Ag3BiS4 in No. 121 / HISS / unit cell volume 401.9 Å³ / number of formula units Z 2
Zr2Pt2GeSn in No. 160 / r2SCAN meta-GGA / unit cell volume (hexagonal axes) 371.2 Å³ / number of formula units Z 3 / volume per atom 20.62 Å³
β-HgS in No. 216 / TPSS / unit cell volume 217.2 Å³ / number of atoms in the cell 8
NbO(AsO4) in No. 19 / r2SCAN meta-GGA / conventional cell volume (Z = 4) 439.3 Å³
PtFe in No. 166 / GGA-PBE / conventional cell volume (hexagonal axes, 6 atoms) 84.70 Å³
Sc4AlN5 in C2/m / MACE-MPA-0 (machine-learned potential) / cell volume 218.5 Å³ / number of formula units Z 2
AuGaSeTe in No. 9 / HISS / unit cell volume (16 atoms) 429.0 Å³ / volume per atom 26.81 Å³
Mg2GeSiN4 in No. 82 / GGA-PBEsol / volume of the conventional unit cell (16 atoms) 178.6 Å³ / volume per atom 11.17 Å³